First-principles data

Formula, Space group, Functional, Result
FeNbS2Se2, P-6m2, rVV10, conventional cell volume (6 atoms) 118.5 Å³
C2H8FN4O4P, Cc, rVV10, conventional cell volume (80 atoms) 746.8 Å³
KNaSrSn, F-43m, r²SCAN+D3(BJ), conventional cell volume 517.7 Å³; number of atoms in the cell 16
SnSe2, R-3m, LDA, "conventional cell volume (hexagonal axes, 9 atoms) 224.7 Å³"
Sr3PbSe4, Pmmm, rev-vdW-DF2, conventional cell volume 241.7 Å³; number of atoms in the cell 8
SrTaF7, P21/m, r²SCAN, conventional cell volume (Z = 2) 235.6 Å³
Sn3Si3Ge8, Cm, r²SCAN, conventional cell volume (Z = 2) 685.4 Å³; volume per atom 24.48 Å³
AuCu3-type LuPt3, -, PBE0, conventional cell volume 66.40 Å³; number of formula units Z 1
Ag3BiO3, R3c, MACE-MPA-0 (machine-learned potential), conventional cell volume (hexagonal axes) 762.3 Å³; number of atoms in the cell 42
K2Mn(SeO4)2·2H2O, P-1, r²SCAN+U, conventional cell volume (Z = 1) 244.2 Å³; volume per atom 12.85 Å³
Al(CN2)F, Pmmm, HSE, conventional cell volume 55.20 Å³; number of atoms in the cell 5
SiGe, I212121, GFN1-xTB (tight binding), conventional cell volume 369.6 Å³; number of atoms in the cell 16
Ag3TiF7, Cm, GGA-PBEsol, conventional cell volume (Z = 2) 297.0 Å³
Zn4TeS3, P-43m, GGA-PBEsol, conventional cell volume 170.1 Å³; number of formula units Z 1
YScZn2, P4/mmm, LDA, conventional cell volume 76.49 Å³; number of formula units Z 1
Cs2AuCdI, P4/nmm, PET-OMat-S (machine-learned potential), conventional cell volume (Z = 2) 494.5 Å³
NaHSe, P21/m, CAM-B3LYP, conventional cell volume 118.9 Å³; number of atoms in the cell 6; volume per atom 19.82 Å³
Cd2HgSeTe2, Imm2, r²SCAN+SOC, conventional cell volume (Z = 2) 319.4 Å³
Ag2SiO3, P212121, r²SCAN, conventional cell volume (Z = 4) 322.3 Å³; volume per atom 13.43 Å³
Ni3PtO6, R3, r²SCAN+U, "conventional cell volume (hexagonal axes, 30 atoms) 296.7 Å³"
chalcopyrite CuGaTe2, I-42d, MS2, conventional cell volume (Z = 4) 427.7 Å³
In2PAs, P213, GGA-PBE, conventional cell volume (16 atoms) 409.0 Å³
Sc2Ru6C, Fm-3m, r²SCAN, conventional cell volume 503.4 Å³; number of atoms in the cell 36; volume per atom 13.98 Å³
NaAgCl2, P4/mmm, LDA, conventional cell volume (Z = 1) 78.52 Å³
Li3TbTe3, R-3, r²SCAN, "conventional cell volume (hexagonal axes, 42 atoms) 1172 Å³"
GeTiO4, Cmmm, r²SCAN, conventional cell volume (Z = 2) 119.5 Å³
LaNiBi, P63/mmc, LDA, conventional cell volume (Z = 2) 141.0 Å³
MgSnN2, P3m1, GGA-PBE, conventional cell volume (4 atoms) 57.83 Å³; volume per atom 14.46 Å³
CoAlO3, R-3, AM05, conventional cell volume (hexagonal axes) 256.3 Å³; number of formula units Z 6
HfSiC2, P3m1, PET-OMAD-S (machine-learned potential), conventional cell volume (Z = 4) 208.1 Å³
La2LuScO6, Pm, PET-OMat-S (machine-learned potential), conventional cell volume 166.7 Å³; number of atoms in the cell 10
Sn2Si3CGe4, R3m, PET-OMAD-S (machine-learned potential), "conventional cell volume (hexagonal axes, Z = 3) 645.8 Å³"